{"compound": "zinc manganese telluride (ZnMn2Te4)", "space_group": "Fd-3m, No. 227", "method": "PBEsol", "current weighted mean free path at 300 K [nm]": 4.0, "currents spin polarisation towards the majority [%]": 34}
{"compound": "L12 Ni3Pt", "space_group": "Pm-3m", "method": "PBEsol", "current weighted mean free path at 300 K [nm]": 34, "currents spin polarisation towards the majority [%]": 67}